First-principles data

r²SCAN gives LiMn8Ge3 (Cmcm) a cell volume of 670.6 Å³, a number of atoms in the cell of 48 and a volume per atom of 13.97 Å³.